Calculated properties

Task: estimate the AM05 result for ordered Mg0.2Cd0.4Hg0.4Te [R3m] (remark: doubtful: the gap is so narrow that the bands may be crossed or inverted).
Answer: calculated smallest direct gap 0.095 eV

Task: estimate the vdW-DF result for C12H8AgN5O3 [C2] (under 6 GPa).
Answer: calculated smallest direct gap 1.442 eV

Task: estimate the DFT-PBEsol result for TiLa2N2Se2 [I4/mmm] (remark: doubtful: the gap is so narrow that the bands may be crossed or inverted).
Answer: calculated smallest direct gap 0.103 eV

Q: What does DD-RSH-CAM give for InGaS2Se [Cm] (+1.5% biaxial strain in the (001) plane)?
A: The calculated smallest direct gap is 1.927 eV.

Task: estimate the GW (G0W0 from HSE06) result for ordered Mg0.25Zn0.75Se [P-4m2].
Answer: calculated smallest direct gap 3.243 eV

Q: What does DFT-PBEsol give for chalcopyrite ZnSnP2 [I-42d] (+0.8% uniaxial strain along [001])?
A: The calculated smallest direct gap is 0.760 eV.
In experiments on unstrained ZnSnP2 (I-42d), the band gap is 1.45 eV (298 K).

Q: What does GW (G0W0 from r²SCAN) give for In2ZnGeO6 [R3]?
A: The calculated smallest direct gap is 3.483 eV.

Task: estimate the DFT (LDA) result for C [Fd-3m] (-2.4% uniaxial strain along [111]).
Answer: calculated smallest direct gap 5.364 eV
In the lab, unstrained C (diamond, Fd-3m) shows a smallest direct gap of 7.12 eV (natural diamond, onset of direct absorption, optical absorption).

Task: estimate the GLLB-SC result for TlScGeCl6 [P312].
Answer: calculated smallest direct gap 5.010 eV

Q: What does hybrid DFT (HSE06) give for Li2O [Pnma] (under uniaxial strain of +1.5% in the [001] direction, other dimensions fixed)?
A: The calculated smallest direct gap is 7.357 eV, the energy relative to the unstrained cell is 0.443 meV/atom and the uniaxial stress, positive in tension is 2.149 GPa.

Task: estimate the hybrid DFT (HSE06) result for Pb4ZnS5 [R-3m].
Answer: calculated smallest direct gap 0.923 eV

Task: estimate the GW (G0W0 from PBE) result for zincblende CdS.
Answer: calculated smallest direct gap 1.928 eV
In experiments on CdS (F-43m), the band gap is 2.42 eV (sphalerite, 298 K).